Calculated properties

PET-OMat-S (machine-learned potential) gives SnCdO2 in Pm, No. 6 a unit cell volume of 211.2 Å³ and a number of formula units Z of 3.

r²SCAN predicts that MoHf3Mg in P4/nmm, No. 129 has a unit cell volume of 208.8 Å³, a number of atoms in the cell of 10 and a volume per atom of 20.88 Å³.

r2SCAN+D3(BJ) predicts that C7H5Br2NO2 in P-1, No. 2 has a unit cell volume (Z = 2) of 409.4 Å³.

PET-MAD-S 1.6 (machine-learned potential) gives CdPd2 in P63/mmc, No. 194 a unit cell volume (Z = 2) of 99.18 Å³.

r2SCAN+rVV10 predicts that In2CuCl4 in C2/m, No. 12 has a unit cell volume of 334.6 Å³, a number of atoms in the cell of 14 and a volume per atom of 23.90 Å³.

GGA-PBEsol predicts that Cs3AuSe2 in R-3c has a unit cell volume (hexagonal axes) of 1536 Å³ and a number of formula units Z of 6.

r2SCAN+rVV10 gives FeOF (iron oxyfluoride) in Pmmn, No. 59 a unit cell volume of 65.16 Å³, a number of atoms in the cell of 6 and a volume per atom of 10.86 Å³.

GGA-PBEsol predicts that ilmenite-type zinc metastannate has a unit cell volume (hexagonal axes, Z = 6) of 352.3 Å³.

r²SCAN gives AuCrTi2 in P4/mmm, No. 123 a unit cell volume (4 atoms) of 61.56 Å³.

HSE predicts that LaRh2Zn3 in P6/mmm has a unit cell volume of 106.4 Å³ and a number of formula units Z of 1.

PET-OMAD-S (machine-learned potential) gives ordered Hf0.5Zr0.5O2 in Pc, No. 7 a unit cell volume of 137.6 Å³, a number of atoms in the cell of 12 and a volume per atom of 11.47 Å³.

PET-OMat-S (machine-learned potential) gives CoCdO2 in Pmc21, No. 26 a unit cell volume (8 atoms) of 115.9 Å³.